TaW (space group Pm-3m)
functional: PET-OMat-S (machine-learned potential)
unit-cell volume: 34.16 Å³
number of atoms in the cell: 2
volume per atom: 17.08 Å³

Ba₂InTaO₆ (space group Fm-3m)
functional: r2SCAN meta-GGA
cell volume: 572.8 Å³
number of atoms in the cell: 40

Pt2GeSi (space group P21/m)
functional: r2SCAN meta-GGA
cell volume (8 atoms): 126.2 Å³
volume per atom: 15.78 Å³

Lu₄CO₃ (space group Cmmm)
functional: DFT (PBEsol)
unit cell volume: 208.7 Å³
number of formula units Z: 2

Ta2Ni3Rh (space group R-3m)
functional: HSE06 hybrid DFT
cell volume (hexagonal axes, 18 atoms): 239.0 Å³
volume per atom: 13.28 Å³

BaCaTe₂ (space group R3m)
functional: r2SCAN+rVV10
volume of the conventional unit cell (hexagonal axes): 447.0 Å³
number of formula units Z: 3

CmIr₂P₂ (space group P4/nmm)
functional: r2SCAN meta-GGA
unit cell volume (10 atoms): 163.4 Å³

CuPH₂Se₄ (space group P1)
functional: r2SCAN meta-GGA
unit cell volume: 168.2 Å³
number of atoms in the cell: 8

Pb₄Sn₄Se₂TeS₅ (space group Pm)
functional: PET-OMat-S (machine-learned potential)
unit cell volume: 450.2 Å³
number of formula units Z: 1

InGaSb2 (space group P3m1)
functional: DFT-LDA
volume of the unit cell: 123.6 Å³
number of formula units Z: 1

WRh₃ (space group P6₃/mmc)
functional: PET-MAD-S 1.6 (machine-learned potential)
unit cell volume: 112.9 Å³
number of atoms in the cell: 8
volume per atom: 14.12 Å³

FeSbO3 (space group Cm)
functional: r2SCAN+U
conventional cell volume: 137.0 Å³
number of atoms in the cell: 10

TlIn₁₈Sb₅S₃₆ (space group Pm)
functional: HSEsol
unit cell volume: 1378 Å³
number of atoms in the cell: 60
volume per atom: 22.97 Å³

YAgSn2Se4 (space group P2/m)
functional: r2SCAN+rVV10
volume of the unit cell: 203.4 Å³
number of atoms in the cell: 8

B₂NSb (space group P-6m2)
functional: rev-vdW-DF2
cell volume V: 61.54 Å³
number of formula units Z: 1

CdHgMg4S6 (space group P3m1)
functional: DFT (PBEsol)
unit cell volume (12 atoms): 280.6 Å³